Computed values

With r2SCAN meta-GGA, we obtain for CdSO4 [Cmcm] an energy above the convex hull of 0.0 meV atom⁻¹, a cohesive energy of 4.10 eV atom⁻¹ and a D_calc of 4.39 g/cc. As measured, CdSO4 (orthorhombic, Pmn21) has a density of 4.69 g/cm³ (298 K). Calculations on U2Rh2In [P4/mbm] with r2SCAN meta-GGA yield a ρλ product along the least favorable axis of 35.2 ×10⁻¹⁶ Ω m². With HSE06 + SOC, we obtain for holes in Ag3VO4 [I-42m] a thermoelectric power at 600 K and a carrier density of 1e+18 cm⁻³ of 758 μV/K, a thermoelectric power at 600 K and a carrier density of 1e+19 cm⁻³ of 560 μV/K, a thermoelectric power at 600 K and a carrier density of 1e+20 cm⁻³ of 363 μV/K and a thermoelectric power at 600 K and a carrier density of 1e+21 cm⁻³ of 174 μV/K. Calculations on F-43m InSb(110) on Pna21 BiInO3(100) with r2SCAN+rVV10 yield an ideal work of separation of 0.72 J m⁻², a shortest interatomic distance across the interface of 2.00 Å and an interface dipole of -0.09 eV. With HSE06 hybrid DFT, we obtain for Na2LaIrO6 [P21/c, No. 14] a max. abs. magnetic moment per Ir atom (within atomic spheres) of 0.82 Bohr magnetons and a max. abs. magnetic moment per O atom (within atomic spheres) of 0.20 Bohr magnetons. Calculations on UAu2Si2 [I4/mmm, No. 139] with r2SCAN meta-GGA yield an energy above the convex hull of 0.0 meV atom⁻¹, a cohesive energy of 4.72 eV atom⁻¹, a D_calc of 12.21 g/cc and a formation energy with SOC of -0.397 eV atom⁻¹. With r2SCAN meta-GGA, we obtain for Zr5FePb3 [P63/mcm, No. 193] a density of states at the Fermi level of 0.62 per eV per atom. Calculations on potassium tantalate [Fd-3m, No. 227] with r2SCAN meta-GGA yield a misfit strain for the best symmetry-preserving match to GaN(0001) of 14.9 %, a MCIA on GaN(0001) (mismatch ≤ 2%) of 140 Å², a misfit strain ε on the GaN(0001) substrate (optimal simple match with symmetry preserved) of 14.9 % and an epitaxial strain on GaN(0001) (best simple match) of 14.9 %. Calculations on C17H16ClCuN3O2 [P21, No. 4] with r2SCAN+rVV10 yield an effective DOS N_v (T = 300 K) of 1.2e+21 cm^-3, a VB1–VB2 splitting in the spin channel of the VBM of 0.00 eV and an energy separation between the spin-up and spin-down valence-band maxima of 0.01 eV. With r2SCAN meta-GGA, we obtain for Ta-site Ga (GaTa) in amorphous O0.7143Ta0.2857 (⟨…⟩ over sites) (remark: the same calculation in HSE06 failed its lab check; a learned potential made the glass) an acceptor ionization energy (0/−) of 1.19 eV, a (−/2−) CTL above the VBM of 0.43 eV, a (2−/3−) CTL above the VBM of 3.90 eV, a (3−/4−) CTL above the VBM of 3.84 eV, a (0/2−) CTL above the VBM of 0.81 eV and a (2−/4−) CTL above the VBM of 3.87 eV. With r2SCAN meta-GGA, we obtain for FePd12Cu3 [P4/mmm, No. 123] a saturation magnetic polarisation J_s of 0.29 T and a spin polarization P at the Fermi energy of -27 %. With r2SCAN+rVV10, we obtain for SrLa2As3 [P-3m1] an Im ε_inter at ħω = 0.5 eV of 36, an Im ε_inter at ħω = 0.75 eV of 14, an Im ε_inter at ħω = 1 eV of 5.7, an Im ε_inter at ħω = 1.25 eV of 4.0, an Im ε_inter at ħω = 1.5 eV of 5.5 and an Im ε_inter at ħω = 2 eV of 4.9.